Calculated properties

When vivianite-type Mg3(PO4)2·8H2O is calculated with HSE, the calculated band gap is 7.1 eV.

We ran HSE on WRu3 (space group P63/mmc) (on the lattice of TaRu3) and found that its calculated band gap is 0.0 eV.

We ran HSE on Au7 Cu5 Sr1 (space group Imm2, No. 44) and found that its calculated band gap is 0.0 eV.

We ran HSE on Ag1 Ba2 Np1 S5 (space group Cmc2_1, No. 36) and found that its calculated band gap is 0.9 eV.